platinum tetrafluoride [Fdd2] / r²SCAN / heat capacity per unit mass at constant volume and 298 K 0.366 J/(g K)
C6H6Li2O6 [C2/m] / r2SCAN+rVV10 / heat capacity per unit mass at constant volume and 298 K 1.27 J/(g K)
KZr2(AsO4)3 [R-3c] / r²SCAN / heat capacity per unit mass at constant volume and 298 K 0.520 J/(g K)
Ca2YAgSe4 [P2/m] / r2SCAN+rVV10 / heat capacity per unit mass at constant volume and 298 K 0.324 J/(g K)
MgCl2·H2O [Pnma] / r2SCAN+rVV10 / heat capacity per unit mass at constant volume and 298 K 0.948 J/(g K)
La3BeScS7 [P6_3] / r²SCAN / heat capacity per unit mass at constant volume and 298 K 0.387 J/(g K)
Y3O2F5 [Pnma] / r²SCAN / heat capacity per unit mass at constant volume and 298 K 0.531 J/(g K)
PbTeF6 [P2_1/c] / r²SCAN / heat capacity per unit mass at constant volume and 298 K 0.389 J/(g K)
Mg2AlTaN4 [Pmn2_1] / r²SCAN / heat capacity per unit mass at constant volume and 298 K 0.436 J/(g K)
Pr2SiO4Te [Pbcm] / r²SCAN / heat capacity per unit mass at constant volume and 298 K 0.306 J/(g K)
Ca5TaN5 [Pbcm] / r²SCAN / heat capacity per unit mass at constant volume and 298 K 0.494 J/(g K)
BaZr4(PO4)6 [R-3] / r²SCAN / heat capacity per unit mass at constant volume and 298 K 0.536 J/(g K)
6H-zinc selenide / r²SCAN / heat capacity per unit mass at constant volume and 298 K 0.328 J/(g K)
calcium hydroxide-II / r²SCAN / heat capacity per unit mass at constant volume and 298 K 1.04 J/(g K)
LaAl3(BO3)4 [R32] / r²SCAN / heat capacity per unit mass at constant volume and 298 K 0.646 J/(g K)
Ba2Bi2O2Se3 [C2/m] / r2SCAN+rVV10 / heat capacity per unit mass at constant volume and 298 K 0.218 J/(g K)